Computed values

Calculations on BaPd2S4 (space group P2_1/m, #11) with DFT (r2SCAN) yield an electric field gradient V_zz at Ba of -3.75 ×10²¹ V/m², a Ba-site field-gradient asymmetry parameter of 0.02, a Ba quadrupolar coupling magnitude of 21.4 MHz and a highest Ba NQR frequency of 10.7 MHz.

With DFT (r2SCAN), we obtain for Tl3PbZn2F9 (space group P-3m1, #164) an electric field gradient V_zz at Pb of -11.7 ×10²¹ V/m², a Pb-site field-gradient asymmetry parameter of 0.00, an electric field gradient V_zz at Zn of 0.77 ×10²¹ V/m², a Zn-site field-gradient asymmetry parameter of 0.00, a Zn quadrupolar coupling magnitude of 2.26 MHz and a highest Zn NQR frequency of 0.679 MHz.

Calculations on CaCu6Au6 (space group Immm) with DFT (r2SCAN) yield an electric field gradient V_zz at Ca of 0.52 ×10²¹ V/m², a Ca-site field-gradient asymmetry parameter of 0.28, a Ca quadrupolar coupling magnitude of 0.517 MHz and a highest Ca NQR frequency of 0.110 MHz.

Calculations on Pd3PtGe2 (space group Ibam, #72) with DFT (r2SCAN) yield an electric field gradient V_zz at Ge of -7.11 ×10²¹ V/m², a Ge-site field-gradient asymmetry parameter of 0.07, a Ge quadrupolar coupling magnitude of 33.7 MHz and a highest Ge NQR frequency of 5.61 MHz.

Calculations on MgAg2Zn2Ga2 (space group C2/m, #12) with DFT (r2SCAN) yield an electric field gradient V_zz at Zn of -1.59 ×10²¹ V/m², a Zn-site field-gradient asymmetry parameter of 0.91, a Zn quadrupolar coupling magnitude of 4.68 MHz, a highest Zn NQR frequency of 1.26 MHz, an electric field gradient V_zz at Ga of -5.92 ×10²¹ V/m² and a Ga-site field-gradient asymmetry parameter of 0.63.

With DFT (r2SCAN), we obtain for Y4SnCSb (space group Cmcm, #63) an electric field gradient V_zz at Sn of -6.79 ×10²¹ V/m², a Sn-site field-gradient asymmetry parameter of 0.03, an electric field gradient V_zz at C of 0.84 ×10²¹ V/m², a C-site field-gradient asymmetry parameter of 0.02, an electric field gradient V_zz at Sb of -8.15 ×10²¹ V/m² and a Sb-site field-gradient asymmetry parameter of 0.08.

With DFT (r2SCAN), we obtain for Pt2AlSn4 (space group R-3m, #166) an electric field gradient V_zz at Al of -4.54 ×10²¹ V/m², an Al-site field-gradient asymmetry parameter of 0.00, an Al quadrupolar coupling magnitude of 16.1 MHz and a highest Al NQR frequency of 4.83 MHz.

With DFT (r2SCAN), we obtain for Ti6Ta2Mo (space group P-3, #147) an electric field gradient V_zz at Ti of 2.44 ×10²¹ V/m², a Ti-site field-gradient asymmetry parameter of 0.76, a Ti quadrupolar coupling magnitude of 14.6 MHz, a highest Ti NQR frequency of 2.93 MHz, an electric field gradient V_zz at Ta of -12.0 ×10²¹ V/m² and a Ta-site field-gradient asymmetry parameter of 0.00.

Calculations on AgCuSnTe3 (space group P21/m) with r2SCAN+rVV10 yield an electric field gradient V_zz at Sn of -2.18 ×10²¹ V/m² and a Sn-site field-gradient asymmetry parameter of 0.94.

Calculations on ZrNbO4 (space group I41md) with DFT (r2SCAN) yield an electric field gradient V_zz at Zr of 7.14 ×10²¹ V/m², a Zr-site field-gradient asymmetry parameter of 0.17, a Zr quadrupolar coupling magnitude of 30.4 MHz, a highest Zr NQR frequency of 9.07 MHz, an electric field gradient V_zz at Nb of -2.24 ×10²¹ V/m² and a Nb-site field-gradient asymmetry parameter of 0.31.

Calculations on BaPt4Ga6 (space group P-6m2) with DFT (r2SCAN) yield an electric field gradient V_zz at Ba of -7.34 ×10²¹ V/m², a Ba-site field-gradient asymmetry parameter of 0.00, a Ba quadrupolar coupling magnitude of 41.9 MHz and a highest Ba NQR frequency of 21.0 MHz.

With r2SCAN+rVV10, we obtain for C10H14ClNO3 (space group P21) an electric field gradient V_zz at N of 2.16 ×10²¹ V/m², a N-site field-gradient asymmetry parameter of 0.23, a N quadrupolar coupling magnitude of 1.07 MHz, a highest N NQR frequency of 0.861 MHz, an electric field gradient V_zz at Cl of -3.59 ×10²¹ V/m² and a Cl-site field-gradient asymmetry parameter of 0.79.

Calculations on Sr2Au4SnGe3 (space group P-4m2, #115) with DFT (r2SCAN) yield an electric field gradient V_zz at Sr of 1.83 ×10²¹ V/m², a Sr-site field-gradient asymmetry parameter of 0.18, a Sr quadrupolar coupling magnitude of 13.5 MHz, a highest Sr NQR frequency of 2.25 MHz, an electric field gradient V_zz at Sn of -12.5 ×10²¹ V/m² and a Sn-site field-gradient asymmetry parameter of 0.00.

With DFT (r2SCAN), we obtain for LaYIrGa (space group Amm2, #38) an electric field gradient V_zz at Y of -4.40 ×10²¹ V/m² and an Y-site field-gradient asymmetry parameter of 0.56.

With r2SCAN+U, we obtain for TaVMoO6 (space group P-31c, #163) an electric field gradient V_zz at O of 4.20 ×10²¹ V/m², an O-site field-gradient asymmetry parameter of 0.40, an O quadrupolar coupling magnitude of 2.60 MHz and a highest O NQR frequency of 0.757 MHz.

With r2SCAN+U+rVV10, we obtain for CsTlMnBr4 (space group P2_1/m, #11) an electric field gradient V_zz at Cs of 3.19 ×10²¹ V/m², a Cs-site field-gradient asymmetry parameter of 0.80, a Cs quadrupolar coupling magnitude of 0.265 MHz, a highest Cs NQR frequency of 0.053 MHz, an electric field gradient V_zz at Tl of 7.36 ×10²¹ V/m² and a Tl-site field-gradient asymmetry parameter of 0.59.

Calculations on BaPd3P2 (space group C2/m, #12) with DFT (r2SCAN) yield an electric field gradient V_zz at Ba of -7.84 ×10²¹ V/m², a Ba-site field-gradient asymmetry parameter of 0.23, a Ba quadrupolar coupling magnitude of 44.7 MHz and a highest Ba NQR frequency of 22.5 MHz.

With DFT (r2SCAN), we obtain for Sc8Ni2Au (space group C2/m, #12) an electric field gradient V_zz at Ni of -4.05 ×10²¹ V/m², a Ni-site field-gradient asymmetry parameter of 0.37, a Ni quadrupolar coupling magnitude of 15.9 MHz and a highest Ni NQR frequency of 8.12 MHz.

Calculations on Zr2GaSn (space group P2_1/m, #11) with DFT (r2SCAN) yield an electric field gradient V_zz at Ga of -4.09 ×10²¹ V/m², a Ga-site field-gradient asymmetry parameter of 0.61, a Ga quadrupolar coupling magnitude of 16.9 MHz, a highest Ga NQR frequency of 8.96 MHz, an electric field gradient V_zz at Sn of -6.73 ×10²¹ V/m² and a Sn-site field-gradient asymmetry parameter of 0.38.

With r2SCAN+rVV10, we obtain for C32H26Mn2N4O10 (space group P-1, #2) an electric field gradient V_zz at Mn of 4.03 ×10²¹ V/m², a Mn-site field-gradient asymmetry parameter of 0.52, a Mn quadrupolar coupling magnitude of 32.1 MHz and a highest Mn NQR frequency of 9.20 MHz.

With DFT (r2SCAN), we obtain for MgZrIn2 (space group P4/mmm) an electric field gradient V_zz at Mg of 1.49 ×10²¹ V/m², a Mg-site field-gradient asymmetry parameter of 0.00, a Mg quadrupolar coupling magnitude of 7.17 MHz, a highest Mg NQR frequency of 2.15 MHz, an electric field gradient V_zz at Zr of 0.39 ×10²¹ V/m² and a Zr-site field-gradient asymmetry parameter of 0.00.

With DFT (r2SCAN), we obtain for ErTl3 (space group Pm-3m, #221) an electric field gradient V_zz at Er of 0.00 ×10²¹ V/m², an electric field gradient V_zz at Tl of 28.9 ×10²¹ V/m² and a Tl-site field-gradient asymmetry parameter of 0.00.

With DFT (r2SCAN), we obtain for CaAg4 (space group I4/m) an electric field gradient V_zz at Ca of -1.13 ×10²¹ V/m², a Ca-site field-gradient asymmetry parameter of 0.00, a Ca quadrupolar coupling magnitude of 1.12 MHz, a highest Ca NQR frequency of 0.239 MHz, an electric field gradient V_zz at Ag of -3.95 ×10²¹ V/m² and an Ag-site field-gradient asymmetry parameter of 0.37.

Calculations on Ti3Ni4Sb4 (space group I-42m, #121) with DFT (r2SCAN) yield an electric field gradient V_zz at Ni of -2.91 ×10²¹ V/m², a Ni-site field-gradient asymmetry parameter of 0.03, a Ni quadrupolar coupling magnitude of 11.4 MHz and a highest Ni NQR frequency of 5.70 MHz.